DFT results

## YbPd5 (P6/mmm)
DFT (PBEsol) results
volume of the conventional unit cell (6 atoms): 102.9 Å³
volume per atom: 17.14 Å³

## MgO₆SnZr₂ (Pc, #7)
r2SCAN+rVV10 results
volume of the conventional unit cell (80 atoms): 1057 Å³
volume per atom: 13.21 Å³

## Br₇Mn₂Rb₃ (I4/mmm, #139)
r2SCAN+U+rVV10 results
volume of the conventional unit cell (Z = 2): 775.4 Å³

## chalcopyrite As₂SnZn (I4̄2d, #122)
BEEF-vdW results
volume of the conventional unit cell (16 atoms): 429.9 Å³